Calculated properties

Task: estimate the r²SCAN result for Mg4Rh7P6 (Im-3m).
Answer: energy above hull 0.0 meV/atom, cohesive energy 4.68 eV/atom, states at Fermi level 0.26 per eV per atom, unenhanced Sommerfeld coefficient 10.5 mJ/(mol K²) and density 6.89 g/cm³

Task: estimate the r²SCAN result for Sr2Pd3As3 (Immm).
Answer: energy above hull 0.0 meV/atom, cohesive energy 4.01 eV/atom, states at Fermi level 0.30 per eV per atom, unenhanced Sommerfeld coefficient 5.68 mJ/(mol K²) and density 7.06 g/cm³

Task: estimate the r2SCAN+rVV10 result for La6SiSb2Se3 (C2/m).
Answer: energy above hull 27 meV/atom, cohesive energy 5.45 eV/atom, states at Fermi level 0.35 per eV per atom, unenhanced Sommerfeld coefficient 10.0 mJ/(mol K²), density 6.02 g/cm³ and formation energy with spin-orbit coupling -1.795 eV/atom

Task: estimate the r2SCAN+rVV10 result for AmOAt (P4/nmm).
Answer: energy above hull 0.0 meV/atom, states at Fermi level 0.34 per eV per atom, unenhanced Sommerfeld coefficient 2.43 mJ/(mol K²), density 10.01 g/cm³ and formation energy with spin-orbit coupling -2.453 eV/atom